Computed values

formula & method & remark & formation energy [eV/atom] \\
\hline
amorphous Ga$_{0.15}$Ge$_{0.2}$As$_{0.16}$Se$_{0.284}$S$_{0.206}$ & r²SCAN+D3 & a learned potential made the glass & -0.284 \\
amorphous Si$_{0.53}$Sr$_{0.39}$Ti$_{0.08}$O$_{1.61}$ & DFT (r2SCAN) & a learned potential made the glass & -3.123 \\
amorphous SiAlTaO$_{x}$N$_{y}$ (Si:Al:Ta = 69:17:14, O:N = 67:33) & DFT (r2SCAN) & a learned potential made the glass & -2.222 \\
amorphous SiAlYO$_{x}$N$_{y}$ (Si:Al:Y = 65:29:6, O:N = 76:24) & DFT (r2SCAN) & a learned potential made the glass & -2.498 \\
amorphous Ge$_{0.39}$Sb$_{0.19}$Se$_{0.067}$S$_{0.353}$ & r²SCAN+D3 & a learned potential made the glass & -0.093 \\
amorphous SiAlO$_{x}$N$_{y}$ (Si:Al = 58:42, O:N = 67:33) & DFT (r2SCAN) & a learned potential made the glass & -2.300 \\